Simulation summary

r2SCAN predicts that Na2CrGe8Te11 (space group P1) has a conventional cell volume (Z = 1) of 605.4 Å³.
r2SCAN gives wurtzite AlP (space group P63mc) a conventional cell volume (4 atoms) of 82.26 Å³.
LDA gives InSbSeTe2 (space group R3m) a conventional cell volume (hexagonal axes) of 860.3 Å³ and a number of atoms in the cell of 30.
PET-MAD-S 1.6+D3(BJ) (machine-learned potential) gives anatase-type tin dioxide a conventional cell volume of 162.9 Å³, a number of atoms in the cell of 12 and a volume per atom of 13.58 Å³.
PBEsol predicts that In2Ga3As5 (space group I-4m2) has a conventional cell volume of 496.0 Å³ and a number of formula units Z of 2.
r2SCAN predicts that magnesium metavanadate (space group C2/m) has a conventional cell volume of 233.3 Å³, a number of atoms in the cell of 18 and a volume per atom of 12.96 Å³.
PBEsol gives TaNbAu8 (space group Cmmm) a conventional cell volume of 340.4 Å³ and a number of atoms in the cell of 20.
r2SCAN predicts that SrPt3Ge2 (space group P6/mmm) has a conventional cell volume of 112.2 Å³ and a number of formula units Z of 1.